First-principles data

Crystal, Space group, System, Functional, Bayesian error estimate σ for the adsorption energy of sulfur (BEEF-vdW) [eV]
ThGeTe, I4/mmm, (001) facet, the study of adsorption in BEEF-vdW (on RPBE's structures), 0.13